First-principles data

- orthorhombic Ba2BiMnS5 [No. 36], at 300 K: r2SCAN+rVV10 cubic-to-harmonic force ratio in percent at classical thermal displacements 22, percentage share of four-phonon interactions in the scattering of heat-conducting phonons 10, percentage contribution of tunneling to thermal conductivity 16
- monoclinic SnSTe [No. 12]: SevenNet-l3i5 (machine-learned potential) (remark: doubtful: it includes the strain energy of another functional's geometry) formation energy from the elements -0.2 eV/atom
- hexagonal UCoGe [No. 194]: DFT (r2SCAN) shear modulus G 51.5 GPa, E 133 GPa, lateral contraction ratio ν 0.29, ρ 11.4 g cm⁻³, bulk modulus 106 GPa, AU 0.34
- monoclinic CaAsO2I [No. 11]: r2SCAN shifted to the HSE06 gap RI at 589 nm (52° from the c axis) 2.07, n(589 nm) at 38° from the a axis 2.14, refractive index along the b axis at 589 nm 2.19